We ran DFT-r2SCAN on CsCl-type LaIn (Pm3̄m, No. 221) and found that its reflectance (450 nm) is 57 %, its reflectance (550 nm) is 62 %, its reflectance (633 nm) is 56 % and its reflectance (650 nm) is 57 %.
When Cu₂AuZn (P4/mmm, No. 123) is calculated with DFT-r2SCAN, the mean Bader basin volume (Cu) is 11.8 Å³, the mean Bader basin volume (Au) is 18.9 Å³ and the mean Bader basin volume (Zn) is 11.6 Å³.
We ran DFT-r2SCAN on the (100) face of Ti₂Mn₂CoIrSi₂ (P4̄m2, No. 115) (terminated by TiMnIrSi over TiMnCoSi) and found that its work function is 4.54 eV.
When Y₄TeS₂ (R3̄m, No. 166) is calculated with r2SCAN+rVV10, the permittivity at 633 nm (ε1) is -1.5 and the permittivity at 633 nm (ε2) is 13.
When Ca₃MgAl₈ (R3m, No. 160) is calculated with DFT-r2SCAN, the energy of formation is -0.27 eV/atom.
We ran r2SCAN+rVV10 on C₁₀H₁₉NO₆ (P1, No. 1) and found that its field gradient Vzz (N) is -10.5 ×10²¹ V/m², its field gradient's asymmetry (N) is 0.06, its quadrupole coupling size (N) is 5.18 MHz and its highest NQR line (N) is 3.95 MHz.
We ran DFT-HSE06 on CsScTe2 (R-3m) and found that its calculated least direct gap is 2.20 eV and its calculated band gap with spin-orbit coupling is 1.29 eV.
We ran r2SCAN+rVV10 on amorphous Si oxynitride with 75% N (remark: a learned potential made the glass) and found that its electronic dielectric constant is 3.65 and its static dielectric constant is 7.38.